{"formula": "CuSiPSe", "sg": "R3m", "xc": "r2SCAN+rVV10", "volume of the unit cell (hexagonal axes, Z = 3) [Å³]": 228.4}
{"formula": "SrRuFeO6", "sg": "P312", "xc": "DFT-PBEsol", "remark": "doubtful", "volume of the unit cell [Å³]": 115.0, "number of formula units Z": 1}
{"formula": "InGa2BN4", "sg": "P3m1", "xc": "GFN1-xTB (tight binding)", "volume of the unit cell [Å³]": 95.95, "number of atoms in the cell": 8}
{"formula": "LiRhF4", "sg": "Cmmm", "xc": "DFT-PBEsol", "volume of the unit cell (Z = 2) [Å³]": 136.3}